Q: What does r2SCAN give for AgRhO3 (R-3c)?
A: The cell volume (hexagonal axes, 30 atoms) is 334.5 Å³.

Task: estimate the HSE06 result for NaCuSe (P4/nmm).
Answer: cell volume (6 atoms) 114.4 Å³

Task: estimate the r2SCAN result for AlN₄NbW₂ (P3m1).
Answer: cell volume 93.85 Å³ and number of formula units Z 1

Q: What does r2SCAN give for RuP4 (C2221)?
A: The cell volume (Z = 4) is 310.6 Å³.

Q: What does PET-MAD-S 1.6+D3(BJ) (machine-learned potential) give for CuHO₆V₂ (R3)?
A: The cell volume (hexagonal axes) is 272.6 Å³, the number of formula units Z is 3 and the volume per atom is 9.086 Å³.

Q: What does r2SCAN give for GaSc₅ (Cm)?
A: The cell volume is 275.0 Å³, the number of atoms in the cell is 12 and the volume per atom is 22.92 Å³.

Q: What does SCAN0 give for CsH₄In (F4̄3m)?
A: The cell volume is 533.6 Å³ and the number of atoms in the cell is 24.

Q: What does r2SCAN give for AuAlS2 (I-42d)?
A: The cell volume (16 atoms) is 333.2 Å³ and the volume per atom is 20.83 Å³.

Task: estimate the r2SCAN result for AuBaLaO₄ (I4mm).
Answer: cell volume (Z = 2) 225.6 Å³

Q: What does rev-vdW-DF2 give for rock-salt PbTe (Fm-3m)?
A: The cell volume (8 atoms) is 276.9 Å³.

Task: estimate the r2SCAN result for GeRh₅Sc₆ (Immm).
Answer: cell volume (24 atoms) 406.6 Å³

Q: What does LDA give for BMg₂ (P3̄m1)?
A: The cell volume (6 atoms) is 93.16 Å³ and the volume per atom is 15.53 Å³.